* InF3 (indium fluoride) (space group R-3c), calculated at 300 K: DFT-r2SCAN wavenumber below which vibrational modes carry 50% of the heat current 53 cm-1, wavenumber below which vibrational modes carry 90% of the heat current 166 cm-1
* rock-salt NaBr (space group Fm-3m), at 300 K: r2SCAN+rVV10 wavenumber below which vibrational modes carry 50% of the heat current 48 cm-1, wavenumber below which vibrational modes carry 90% of the heat current 88 cm-1
* Rb2CdCl2F2 (space group I4/mmm), calculated at 300 K: r2SCAN+rVV10 wavenumber below which vibrational modes carry 50% of the heat current 37 cm-1, wavenumber below which vibrational modes carry 90% of the heat current 101 cm-1
* double perovskite Nd2NiMnO6, calculated at 300 K: r2SCAN+U wavenumber below which vibrational modes carry 50% of the heat current 56 cm-1, wavenumber below which vibrational modes carry 90% of the heat current 190 cm-1
* Ba3Hf2TiO9 (space group P-3m1), at 600 K: DFT-r2SCAN wavenumber below which vibrational modes carry 50% of the heat current 77 cm-1, wavenumber below which vibrational modes carry 90% of the heat current 271 cm-1
* spinel CdFe2O4 (space group Fd-3m), calculated at 600 K: r2SCAN+U wavenumber below which vibrational modes carry 50% of the heat current 56 cm-1, wavenumber below which vibrational modes carry 90% of the heat current 204 cm-1
* YCrS3 (yttrium chromium sulfide) (space group Pnma), calculated at 600 K: DFT-r2SCAN wavenumber below which vibrational modes carry 50% of the heat current 63 cm-1, wavenumber below which vibrational modes carry 90% of the heat current 224 cm-1
* BaAl2TeO6 (space group C2/c), calculated at 300 K: DFT-r2SCAN wavenumber below which vibrational modes carry 50% of the heat current 53 cm-1, wavenumber below which vibrational modes carry 90% of the heat current 271 cm-1